Calculated properties

cubic VCo2Si in No. 225; LDA (remark: doubtful); volume of the conventional unit cell (16 atoms) 171.4 Å³
tetragonal ordered Cs0.2Li0.8Cl in No. 82; r2SCAN+rVV10; volume of the conventional unit cell (20 atoms) 473.4 Å³; volume per atom 23.67 Å³
hexagonal Ca3Tm in No. 194; PBE; volume of the conventional unit cell 306.6 Å³; number of atoms in the cell 8; volume per atom 38.33 Å³
monoclinic LaOsN3 in No. 14; r2SCAN; volume of the conventional unit cell 334.2 Å³; number of atoms in the cell 20; volume per atom 16.71 Å³
SnCdHg2S4 in I-4; LDA; volume of the conventional unit cell 423.2 Å³; number of atoms in the cell 16
TaWMo3 in Cm; EAM (force field); volume of the conventional unit cell 160.9 Å³; number of formula units Z 2
hexagonal Sr3InO in No. 194; MACE-MPA-0 (machine-learned potential); volume of the conventional unit cell (Z = 2) 291.1 Å³
Sc2InAlN4 in P4mm; r2SCAN; volume of the conventional unit cell (8 atoms) 88.94 Å³; volume per atom 11.12 Å³
cubic K4CuCl3 in No. 221; r2SCAN+rVV10; volume of the conventional unit cell (8 atoms) 252.5 Å³
tetragonal Pb2HfSnO6 in No. 123; PBEsol; volume of the conventional unit cell 137.4 Å³; number of atoms in the cell 10; volume per atom 13.74 Å³
Cd2SnSiP4 in I-4; SevenNet-l3i5 (machine-learned potential); volume of the conventional unit cell 383.2 Å³; number of formula units Z 2
BaSrAlNbO6 in F-43m; PET-OMAD-S (machine-learned potential); volume of the conventional unit cell (40 atoms) 485.9 Å³
rhombohedral LiMoIn26P26 in No. 160; r2SCAN+rVV10; volume of the conventional unit cell (hexagonal axes) 4035 Å³; number of atoms in the cell 162
tetragonal BaAu4Bi2 in No. 139; r2SCAN+rVV10; volume of the conventional unit cell (14 atoms) 348.6 Å³
orthorhombic BaPdSc2O6 in No. 62; r2SCAN; volume of the conventional unit cell (Z = 8) 1069 Å³
cubic indium fluoride in No. 221; PET-OMat-S (machine-learned potential); volume of the conventional unit cell (Z = 1) 73.71 Å³